Simulation summary

crystal  symmetry  case  measured  method  remark  result
rutile stannic oxide  P42/mnm  +3% (001) biaxial strain, out-of-plane dimension fixed  unstrained SnO2 (P42/mnm): electron mass = 0.3 m_e (density-of-states)  GGA-PBE  -  mean electron mass 0.16 electron masses
C-type lutetium pyrosilicate  -  -  Lu2Si2O7 (C2/m): refractive index = 1.74 (Ce-doped)  r2SCAN, of the electrons alone, at long wavelengths  -  refractive index 1.761; birefringence 0.063
antifluorite lithium selenide  -  -  -  PET-OMAD-S (machine-learned potential)  -  shear modulus (Hill average) 23.86 GPa; Young's modulus (Hill average) 57.94 GPa; elastic constant C11 63.38 GPa; elastic constant C12 18.98 GPa; elastic constant C44 25.04 GPa; Poisson's ratio (Hill average) 0.214
divanadium carbide  P-3m1  -  -  r²SCAN  -  resistivity at 300 K 22.8 μΩ cm
SiGe  R-3m  -  -  GGA-PBEsol  -  shear modulus (Hill average) 56.15 GPa; Young's modulus (Hill average) 136.9 GPa; elastic constant C11 163.9 GPa; elastic constant C12 44.97 GPa; elastic constant C13 35.55 GPa
gallium-doped germanium with a dopant concentration of 10^20.45 cm⁻³, grown at 700 °C under a hydrogen partial pressure of 10^−4 bar and subsequently annealed at 600 °C  -  -  -  HSE (25% exact exchange in Si, 33% in Ge) defect energies in mass action  in holes, at the solubility limit  log10 of the doping limit per cm³ 20.56
Ir2P  Fm-3m  (100) surface  -  PET-MAD, on a structure that it relaxed and DFT didn't  -  adsorption energy of N by a learned potential, which relaxed the structure 0.35 eV; adsorption energy of O by a learned potential, which relaxed the structure 0.29 eV; adsorption energy of N less that of O by a learned potential, which relaxed the structure 0.06 eV
AlB2-type zirconium diboride  -  +1.6% [11-20] uniaxial strain  unstrained ZrB2 (hexagonal, P6/mmm): resistivity = 9.2 μΩ cm  GGA-PBEsol  -  resistivity at 300 K 5.1 μΩ cm